anisotropic Eliashberg theory in r2SCAN predicts that MgAl3 (P3m1) has a r2SCAN superconducting critical temperature from the anisotropic Eliashberg equations with any spin–orbit coupling (SOC) correction applied of 1.3 K.

anisotropic Eliashberg theory in r2SCAN gives Ba4As3 (barium arsenide) (I-43d) (spin-orbit: if heavy) (remark: relaxed again to a volume 9% larger than its try's) a r2SCAN superconducting critical temperature from the anisotropic Eliashberg equations with any spin–orbit coupling (SOC) correction applied of 0.6 K.